First-principles data

[r2SCAN+rVV10] Bi3 Co1 in P-3: cell volume (24 atoms) = 701.0 Å³, volume per atom = 29.21 Å³
[r²SCAN] Fe1 Ir4 in I4/m: cell volume (10 atoms) = 138.6 Å³, volume per atom = 13.86 Å³
[PBE+U] Cu3 Gd3 Sr4 in P6₃mc: cell volume (20 atoms) = 656.8 Å³, volume per atom = 32.84 Å³
[SevenNet-l3i5 (machine-learned potential)] AlTaO4 in P-4m2: cell volume = 60.36 Å³, number of atoms in the cell = 6
[r²SCAN] Cl6 Rb1 Sc2 in C2/m: cell volume (18 atoms) = 548.1 Å³
[r²SCAN] Ca4In3Ge in Pmm2: cell volume = 234.4 Å³, number of formula units Z = 1
[MACE-MPA-0 (machine-learned potential)] Al1 Ga3 N6 Sc2 in Pm: cell volume (12 atoms) = 122.4 Å³
[PET-MAD-S 1.6 (machine-learned potential)] Nb3 Si2 W1 in C2: cell volume = 378.3 Å³, number of atoms in the cell = 24
[r2SCAN+rVV10, at 300 K with vibrations] Ag1 Au1 Te4 in P2/c: cell volume = 344.6 Å³, number of atoms in the cell = 12
[r2SCAN+rVV10] Ge1 Po2 Sb2 Te2 in R-3m: cell volume (hexagonal axes, 21 atoms) = 668.4 Å³
[HSEsol] Cl2 Ga1 Hg2 S1 in C2/m: cell volume (24 atoms) = 761.5 Å³
[r²SCAN] Ag1 Al1 Mg2 S4 in Pmn2₁: cell volume = 352.6 Å³, number of atoms in the cell = 16, volume per atom = 22.04 Å³
[rVV10] ScGe2GaSe5 in P3m1: cell volume = 213.4 Å³, number of atoms in the cell = 9
[PET-MAD-S 1.6 (machine-learned potential)] PtSi in P213: cell volume (Z = 4) = 119.5 Å³, volume per atom = 14.94 Å³
[r²SCAN] Pd3 Si4 in C2/m: cell volume = 220.7 Å³, number of atoms in the cell = 14, volume per atom = 15.76 Å³
[DFT-LDA] TlVF6 in R-3m: cell volume (hexagonal axes) = 326.6 Å³, number of atoms in the cell = 24, volume per atom = 13.61 Å³
[GGA-PBEsol] Sc1 Te2 Tl1 in R-3m: cell volume (hexagonal axes, 12 atoms) = 360.4 Å³
[r2SCAN50+SOC] Ag2 Ba1 Br8 in I422 (remark: doubtful: it relaxed to a cell whose proportions differ from the given one's by over 8%): cell volume (22 atoms) = 745.9 Å³
[r²SCAN] SrPdAl11 in C2/m: cell volume = 458.6 Å³, number of formula units Z = 2
[revTPSS] Au3 Mn1 in Pm-3m (remark: not the ground state): cell volume = 66.42 Å³, number of formula units Z = 1, volume per atom = 16.61 Å³
[GGA-PBEsol] cubic perovskite lanthanum gallate: cell volume (Z = 1) = 57.86 Å³, volume per atom = 11.57 Å³
[MACE-MPA-0 (machine-learned potential)] Cd4Zn2SeS3Te2 in Cm: cell volume = 677.0 Å³, number of atoms in the cell = 24, volume per atom = 28.21 Å³
[r2SCAN+rVV10] Pb3 Se2 Sn2 Te3 in R3m: cell volume (hexagonal axes) = 931.5 Å³, number of formula units Z = 3, volume per atom = 31.05 Å³
[HSE] La1 O6 Sb1 Sn1 in P312: cell volume (9 atoms) = 128.1 Å³
[SevenNet-l3i5 (machine-learned potential)] hafnium germanate in R-3m: cell volume (hexagonal axes, Z = 3) = 183.7 Å³
[PET-OMAD-S (machine-learned potential)] GeF2 in P4/nmm: cell volume (6 atoms) = 73.96 Å³
[r2SCAN+rVV10] TbErBr3 in Pbam: cell volume (20 atoms) = 680.4 Å³, volume per atom = 34.02 Å³
[r²SCAN] Cd3 S1 Se1 Te1 in P3m1: cell volume = 355.8 Å³, number of formula units Z = 2, volume per atom = 29.65 Å³
[SevenNet-l3i5 (machine-learned potential)] Ag3 C4 Li1 Mg2 O12 in P1: cell volume = 251.3 Å³, number of formula units Z = 1
[GGA-PBEsol] Cu4 S1 Se7 Sn2 Zn2 in P1: cell volume = 355.4 Å³, number of atoms in the cell = 16
[SevenNet-l3i5 (machine-learned potential)] ThCr2Si2-type SrCo2Si2 in I4/mmm: cell volume = 167.2 Å³, number of atoms in the cell = 10
[GGA-PBE] D022 NbPd3 in I4/mmm: cell volume = 125.0 Å³, number of atoms in the cell = 8